Cu4InMg (space group #216) was studied in the RPA on formation and cohesion (on r²SCAN's orbitals) (remark: from fcc In), where its RPA formation energy equals -0.128 eV per atom.